{"formula": "trigonal HfNb3C2As2", "sg": "P3m1", "xc": "r²SCAN", "compression modulus [GPa]": 208}
{"formula": "orthorhombic BaCuSi2", "sg": "Pmmn", "xc": "r²SCAN", "avg. Bader charge (Ba) [e]": 1.16, "avg. Bader charge (Cu) [e]": -0.40, "avg. Bader charge (Si) [e]": -0.38}
{"formula": "trigonal Mn5NiSi6", "sg": "P3", "xc": "r²SCAN", "ΔE_f [eV per atom]": -0.34}
{"formula": "orthorhombic Zr2Fe2Zn", "sg": "Immm", "xc": "r²SCAN", "logarithmic volume derivative of the magnetic moment": 1.63, "bulk modulus (K) [GPa]": 117}